At the r²SCAN level, Mg3PdZn2 (P4/mmm) shows a calculated E_gap of 0.00 eV.
According to r²SCAN + SOC, MnFe3Co4 (P4/mmm) has a spin magnetization μ₀M of 2.39 T.